| Crystal | Space group | Case | Method | Remark | Result |
|---|---|---|---|---|---|
| monoclinic Cd2Cs2Te2S | C2/m | - | HSE | - | theoretical direct gap Eg^dir 2.51 eV; theoretical Eg (with SOC) 2.33 eV; theoretical smallest direct gap including spin–orbit coupling (SOC) 2.33 eV |
| orthorhombic GaSCl | Pmn2_1 | - | HSE | - | theoretical VBM–CBM gap 4.40 eV |
| NiPdBi2 | P-3m1 | - | r²SCAN | - | bulk elastic modulus 100 GPa |
| triclinic CuMn2P3O12 | P-1 | - | r2SCAN+U | the magnetic order is undecided | magnetic moment per atom 0.33 μB/atom |
| sillenite Bi12GeO20(110) with a hexagonal Re(10-11) overlayer | - | - | r2SCAN+rVV10 with HSE06 band edges | this method failed a lab check: a barrier's change between two metals on one substrate | hole Schottky barrier 2.23 eV |
| pseudocubic Si3P4 | P-43m | - | r2SCAN+rVV10 | - | heat of formation -0.15 eV per atom |
| hexagonal Ti3Zr3Ge2Si | P-62m | - | GGA-PBEsol | - | V/N 17.5 Å³/atom |
| trigonal IrCoAsO6 | P-31c | - | r2SCAN+U | may be too low, without LO-TO splitting | highest lattice vibrational frequency 714 cm^-1 |
| rhombohedral Pb2CdHgCa4 | R-3m | - | r²SCAN | - | electron occupation of the 6p subshell per lead atom 4.2; band center ε_6p − EF of occupied Pb states -1.87 eV |
| tetragonal Hf4CN | I4_1md | interstitial hydrogen atom (H_i) | r²SCAN | - | single-atom hydrogen binding energy in the host 0.62 eV; V(host + one H atom) − V(host) -0.3 Å³; ΔM_tot of the cell on adding one H atom 0.00 μ_B |
| orthorhombic Pt5GeSi3 | Amm2 | lattice parameters set to Pt5PdSi3 values | r²SCAN | - | average nearest-neighbor distance ⟨dNN⟩ 2.396 Å; average distance from the Ge site to its 12 nearest neighbors 2.695 Å |
| amorphous Si55H45 at 1.650 g/cm³ | - | - | r2SCAN+rVV10 | a learned potential made the glass; this method failed its lab check; its conductivities tend to be low | Allen–Feldman κ at 100 K 0.242 W/(m·K); Allen–Feldman κ at 150 K 0.301 W/(m·K); Allen–Feldman κ at 200 K 0.339 W/(m·K); Allen–Feldman κ at 250 K 0.365 W/(m·K); Allen–Feldman κ at 400 K 0.405 W/(m·K); Allen–Feldman κ at 500 K 0.417 W/(m·K) |
| FeRh2In | Fm-3m | Ag substituting for Rh, 1 in 16 | r²SCAN | - | a 6.226 Å; ⟨dNN⟩ (dopant site, 8-fold coordination) 2.732 Å; atomic volume change ΔΩ/Ω0 0.951 % |
| GaAlP2 | R3m | - | r²SCAN | - | electron Fröhlich parameter αe 0.243; electron polaron stabilization energy 13 meV; polaron mass for electrons 0.35 m₀; Fröhlich α (holes) 0.302; hole polaron binding energy 16 meV; polaron mass for holes 0.56 m₀ |
| Zr4CrAlN2 | P-6m2 | - | vdW-DF-C09 | doubtful | density of electronic states g(E) within roughly 0.2 eV on either side of the Fermi level 1.242 states/eV per atom |
| orthorhombic Cs2SbAs2 | Fmmm | - | r2SCAN+rVV10 | - | average Cs Bader charge 0.74 e; average Sb Bader charge -0.27 e; average As Bader charge -0.60 e |